Simulation summary

We ran LDA (VWN) on V₅Cr₃ in R32 (remark: doubtful: it includes the strain energy of another functional's geometry) and found that its mixing enthalpy (reference states: Cr and V, both in space group Pm3̄n) is -5.118 meV/atom.